Calculated properties

Task: estimate the r²SCAN result for orthorhombic Nb6PtTa [Amm2, no. 38].
Answer: principal EFG component Vzz at the Ta site 2.66 ×10²¹ V/m², magnitude of e²qQ/h at the Ta site 204 MHz and max. NQR freq. (Ta) 43.6 MHz

Q: What does r²SCAN give for Ag2CuSn [F-43m]?
A: The R(450 nm) is 63 %, the R(550 nm) is 63 %, the R(633 nm) is 60 % and the R(650 nm) is 58 %.

Q: What does HSE give for CaPt3Si [I4mm]?
A: The electronic density of states near the Fermi level (within about 0.2 eV) is 0.177 states/eV per atom.

Task: estimate the r²SCAN+rVV10 result for monoclinic MgPSSe2 [C2/m, no. 12] (at a temperature of 600 K).
Answer: intragranular κ_lat along the a axis (grain size 100 nm) 2.7 W m-1 K-1, b-axis κph within one 100 nm crystallite 2.5 W m-1 K-1 and c-axis κph within one 100 nm crystallite 0.64 W m-1 K-1